Calculated properties

Zr2TiSn2Se10 [P3m1, no. 156], In_Sn center (site 1 of 2), 1 in every 6 substituted by LDA (remark: doubtful: it includes the strain energy of another functional's geometry) -> ΔE_sub 0.2 eV
YGaAl2 [P4/mmm, no. 123], Tl_Al center, 1 in every 16 substituted by PET-MAD-S 1.6 (machine-learned potential) -> ΔE_sub 0.4 eV
NiAs-type titanium monosulphide, Br_S center, 1 in every 18 substituted by vdW-DF3-opt2 (remark: doubtful: it includes the strain energy of another functional's geometry) -> ΔE_sub 2.2 eV
LaIr [P6_3/mmc, no. 194], Ba_La center, 1 in every 16 substituted by PET-MAD-S 1.6 (machine-learned potential) -> ΔE_sub 1.7 eV
3R-silver indium oxide, Ca_Ag center, 1 in every 7 substituted by PET-OMat-S+D3(BJ) (machine-learned potential) -> ΔE_sub -3.6 eV
MgAuAg3 [C2/c, no. 15], Al_Mg center, 1 in every 6 substituted by PET-MAD-S 1.6 (machine-learned potential) -> ΔE_sub 0.6 eV
InGa4Al3P8 [P-42m, no. 111], Ge_P center (next to 1 Al, 2 Ga and 1 In), 1 in every 16 substituted by LDA (remark: doubtful: it includes the strain energy of another functional's geometry) -> ΔE_sub 1.6 eV
LaYAuSi3 [Fmmm, no. 69], Cu_Au center, 1 in every 4 substituted by r2SCAN -> ΔE_sub 0.5 eV
MgCu4In [F-43m], Fe substituting for Cu, 1 in 16 by HSE06 -> ΔE_sub 0.6 eV
Ag6SnSb [P4/mmm], Mg substituting for Sn, 1 in 4 by HSE06 (remark: doubtful) -> ΔE_sub -0.4 eV
KAsSe2 [Cc, no. 9], S_Se center (site 2 of 4), 1 in every 16 substituted by PBEsol+D3(BJ) (remark: doubtful: it includes the strain energy of another functional's geometry) -> ΔE_sub -0.3 eV
Ir4Rh [C2/m], Pd substituting for Rh, 1 in 6 by PBEsol -> ΔE_sub 0.5 eV